Computed values

## SmAlO3 in Pnma
hybrid DFT (HSE06) results
remark: 4f moments left out
total spin moment: 0.00 μB per formula unit

## H4MnBi3NS6 in R3
hybrid DFT (HSE06) results
remark: another spin order may be lower
total magnetic moment: 5.00 μB per formula unit

## Fe6ZnGe in P-6m2
DFT (r2SCAN) results
total magnetic moment per formula unit: 15.13 μB

## monoclinic Ba2SiTeS3 in P21/m
HSEsol results
total magnetic moment per formula unit: 0.00 μ_B

## InSb2Se3 in P-3m1
r2SCAN+rVV10 results
total spin moment: 0.00 μB/formula unit

## Pd2Te in P-62m
DFT (r2SCAN) results
magnetic moment: 0.00 μB per formula unit

## rhombohedral Tl5O2 in R3m
vdW-DF3-opt2 results
magnetic moment per formula unit: 0.00 μB

## rhombohedral Eu4SeTe3 in R-3m
HISS results
remark: another spin order may be lower
net magnetic moment: 28.0 μB per formula unit

## tetragonal Cu3Cl4 in I-42m
r2SCAN+rVV10 results
remark: the magnetic order is undecided
magnetic moment: 0.98 μB/formula unit

## orthorhombic LaBS3 in Pna21
DFT (PBE) results
magnetic moment per formula unit: 0.00 μB

## CdInAsS in R3m
HSE06+D3 results
magnetic moment: 0.00 μB per formula unit

## Ca2LaReO4(PO4)2 in I41/amd
DFT (r2SCAN) results
magnetic moment: 0.00 μB per formula unit